Simulation summary

1. Ca2MnO3 in Immm: SevenNet-0 (machine-learned potential) unit cell volume (Z = 2) 158.3 Å³, volume per atom 13.19 Å³
2. La7Y2 in P-31m, No. 162: r²SCAN cell volume 337.5 Å³, number of atoms in the cell 9, volume per atom 37.50 Å³
3. TaAlIr3 in Cmcm: GGA-PBEsol unit cell volume 294.9 Å³, number of atoms in the cell 20
4. ScAl4BN6 in P3m1, No. 156: PET-OMat-S (machine-learned potential) volume of the unit cell 126.5 Å³, number of formula units Z 1
5. Cs3KLi2(PO4)2 in P-4, No. 81: r²SCAN unit-cell volume (16 atoms) 254.7 Å³
6. CsCl-type LuPd: r²SCAN conventional cell volume (Z = 1) 39.86 Å³, volume per atom 19.93 Å³
7. Mg2ZnO3 in P-6m2: GGA-PBEsol unit cell volume (12 atoms) 134.0 Å³
8. LiCrAsI in P3m1: revPBE unit cell volume (Z = 1) 91.91 Å³
9. wurtzite BP: DFT-LDA cell volume 45.30 Å³, number of atoms in the cell 4
10. Sr4BrCl7 in Pm, No. 6: TM unit cell volume 361.6 Å³, number of formula units Z 1, volume per atom 30.14 Å³
11. HgZnS2 in R3m, No. 160: AM05 unit cell volume (hexagonal axes, 12 atoms) 272.5 Å³, volume per atom 22.71 Å³
12. TiCl4 in P21/c, No. 14: GGA-PBEsol unit cell volume (20 atoms) 679.6 Å³, volume per atom 33.98 Å³